First-principles data

r2SCAN meta-GGA run on ScTaRh6 [Fm-3m] finished: density of states at the Fermi energy including spin-orbit interaction = 0.60 per eV per atom, E_coh with spin-orbit coupling = 6.04 eV per atom
r2SCAN meta-GGA run on Tb5Au2Bi [I4/mcm] finished: density of states at the Fermi energy including spin-orbit interaction = 0.84 per eV per atom
r2SCAN meta-GGA run on La2CuAu3Ge4 [P-4m2] finished: density of states at the Fermi energy including spin-orbit interaction = 0.33 per eV per atom
r2SCAN meta-GGA run on La5Co2Sn [I4/mcm] finished: density of states at the Fermi energy including spin-orbit interaction = 0.64 per eV per atom
r2SCAN meta-GGA run on Ba4IrGa3 [Pmm2] finished: density of states at the Fermi energy including spin-orbit interaction = 0.78 per eV per atom
r²SCAN+rVV10 run on Th4GeAsS2 [P2/m] finished: density of states at the Fermi energy including spin-orbit interaction = 0.58 per eV per atom
r2SCAN meta-GGA run on TaZnGa [Amm2] finished: density of states at the Fermi energy including spin-orbit interaction = 0.19 per eV per atom
r2SCAN meta-GGA run on Ti4TaRh3 [P4/mmm] finished: density of states at the Fermi energy including spin-orbit interaction = 0.97 per eV per atom, E_coh with spin-orbit coupling = 5.86 eV per atom
r2SCAN meta-GGA run on Sr3Au2Al9 [Immm] finished: density of states at the Fermi energy including spin-orbit interaction = 0.35 per eV per atom
r²SCAN+rVV10 run on VWSb [I4/mmm] finished: density of states at the Fermi energy including spin-orbit interaction = 0.40 per eV per atom
r2SCAN meta-GGA run on Pt3Ge2 [Pnma] finished: density of states at the Fermi energy including spin-orbit interaction = 0.32 per eV per atom
r2SCAN meta-GGA run on YbFe4Sb12 skutterudite finished: density of states at the Fermi energy including spin-orbit interaction = 0.48 per eV per atom
r2SCAN meta-GGA run on FeOs2Be3 [P6_3/mmc] finished: density of states at the Fermi energy including spin-orbit interaction = 0.63 per eV per atom, E_coh with spin-orbit coupling = 5.42 eV per atom
r2SCAN meta-GGA run on Ca2Pt4InGe3 [P-4m2] finished: density of states at the Fermi energy including spin-orbit interaction = 0.45 per eV per atom
r2SCAN meta-GGA run on Ba4Hg3Tl [I4/mmm] finished: density of states at the Fermi energy including spin-orbit interaction = 0.64 per eV per atom
r2SCAN meta-GGA run on MnPd6Bi [P4/mmm] finished: density of states at the Fermi energy including spin-orbit interaction = 0.55 per eV per atom
r2SCAN meta-GGA run on Sc6HfS8 [Fm-3m] finished: density of states at the Fermi energy including spin-orbit interaction = 0.48 per eV per atom, E_coh with spin-orbit coupling = 5.66 eV per atom
r2SCAN meta-GGA run on Cu5Au [Cmmm] finished: density of states at the Fermi energy including spin-orbit interaction = 0.30 per eV per atom
r2SCAN meta-GGA run on Mg8Pt2Cu [Immm] finished: density of states at the Fermi energy including spin-orbit interaction = 0.34 per eV per atom, E_coh with spin-orbit coupling = 2.94 eV per atom
r2SCAN meta-GGA run on Ba3PtIn2 [C2/c] finished: density of states at the Fermi energy including spin-orbit interaction = 0.70 per eV per atom
r2SCAN meta-GGA run on Pt5Al3 [Pbam] finished: density of states at the Fermi energy including spin-orbit interaction = 0.30 per eV per atom, E_coh with spin-orbit coupling = 5.49 eV per atom
r²SCAN+rVV10 run on InTe [Pm-3m] finished: density of states at the Fermi energy including spin-orbit interaction = 0.63 per eV per atom
r2SCAN meta-GGA run on La3Rh6Bi5 [Pmmn] finished: density of states at the Fermi energy including spin-orbit interaction = 0.57 per eV per atom
r2SCAN meta-GGA run on Ca4Pd7Au6 [Im-3m] finished: density of states at the Fermi energy including spin-orbit interaction = 0.27 per eV per atom
r2SCAN meta-GGA run on CrIr2Zn [P4/mmm] finished: density of states at the Fermi energy including spin-orbit interaction = 0.63 per eV per atom, E_coh with spin-orbit coupling = 4.68 eV per atom
r²SCAN+U run on MnIrO4 [Pnc2] finished: density of states at the Fermi energy including spin-orbit interaction = 0.36 per eV per atom
r2SCAN meta-GGA run on SrMgIr2Si [P4/nmm] finished: density of states at the Fermi energy including spin-orbit interaction = 0.25 per eV per atom
r2SCAN meta-GGA run on Ta2WB2 [P4/mbm] finished: density of states at the Fermi energy including spin-orbit interaction = 0.16 per eV per atom, E_coh with spin-orbit coupling = 7.74 eV per atom
r2SCAN meta-GGA run on Ba6PdPtIn [P312] finished: density of states at the Fermi energy including spin-orbit interaction = 0.62 per eV per atom
r2SCAN meta-GGA run on PaCr2B6 [Immm] finished: density of states at the Fermi energy including spin-orbit interaction = 0.43 per eV per atom
r2SCAN meta-GGA run on Ti6Sn2N [Fm-3m] finished: density of states at the Fermi energy including spin-orbit interaction = 0.48 per eV per atom
r2SCAN meta-GGA run on RbRuOsO6 [Imma] finished: density of states at the Fermi energy including spin-orbit interaction = 0.25 per eV per atom, E_coh with spin-orbit coupling = 4.83 eV per atom